Computed values

| Formula | Space group | Theory | Result |
|---|---|---|---|
| Ag2 Ga1 La1 S4 | I4̄ | HSE06 | unit cell volume (Z = 2) 407.1 Å³ |
| Ba<sub>2</sub>BiO<sub>9</sub>ScZr<sub>2</sub> | Cmmm, orthorhombic | r²SCAN | unit cell volume (30 atoms) 431.8 Å³; volume per atom 14.39 Å³ |